Formula, Space group, Theory, Result
yttrium zinc tin nitride (Y₂ZnSnN₄), "Pm, monoclinic", DFT-PBEsol, unit cell volume (Z = 1) 124.1 Å³; volume per atom 15.52 Å³
Co-Ru-Ni-Cu compound CoRu₅Ni₂Cu₆, "Amm2, orthorhombic", SevenNet-0 (machine-learned potential), unit cell volume (28 atoms) 354.3 Å³
Ti₄AuC₂Bi, "P6̄m2, hexagonal", DFT (r2SCAN), cell volume 118.7 Å³; number of formula units Z 1
PbTaS2, R-3m, DFT (r2SCAN), cell volume (hexagonal axes) 267.7 Å³; number of atoms in the cell 12
BiSbS₂I₂, "Pmc2₁, orthorhombic", PBE+D3(BJ), volume of the conventional unit cell (Z = 2) 351.0 Å³
Hf₃CN, "R3̄, rhombohedral", DFT (LDA), conventional cell volume (hexagonal axes) 410.2 Å³; number of atoms in the cell 30; volume per atom 13.67 Å³
Sc3Al6Si2, C2/m, DFT-PBE, cell volume 382.6 Å³; number of atoms in the cell 22
Sr3LaSb3, R3c, DFT (r2SCAN), conventional cell volume (hexagonal axes) 1479 Å³; number of atoms in the cell 42; volume per atom 35.22 Å³